Computed values

We ran HSE06 hybrid DFT on amorphous Ge17Te83 (remark: a learned potential made the glass) and found that its theoretical E<sub>g</sub> excluding tail states is 1.273 eV. When amorphous Ge21S56.9Se22.1 is calculated with HSE06 hybrid DFT (remark: a learned potential made the glass), the theoretical E<sub>g</sub> excluding tail states is 2.888 eV. We ran HSE06 hybrid DFT on a-Ge<sub>10</sub>Si<sub>10</sub>Sb<sub>23</sub>Te<sub>57</sub> (at.%) (remark: a learned potential made the glass) and found that its theoretical E<sub>g</sub> excluding tail states is 1.398 eV.